| crystal | space group | functional | remark | magnetic moment [μB/formula unit] |
|---|---|---|---|---|
| Fe6CoPt2Mn | P4mm | r2SCAN | another spin order may be lower | 20.74 |
| Hf1 O24 Sc1 Sr8 V6 | Pm-3m | r2SCAN | - | 5.00 |
| CuPdF6 | R-3 | r2SCAN | - | 0.00 |
| Na1 O4 Sr1 V1 | Cmcm | r2SCAN | - | 0.00 |
| TlMnCl3 | Pnma | PBEsol+SOC | other calculations of this phase find no net moment | 5.00 |
| Co5Si | Amm2 | PBEsol | doubtful: it relaxed to a cell whose proportions differ from the given one's by over 8%; another spin order may be lower | 6.18 |
| CsCoTi2O6 | P-31m | r2SCAN+rVV10 | - | 0.00 |
| F6 Li2 Mn1 Pb1 | R3 | r2SCAN+U | - | 0.00 |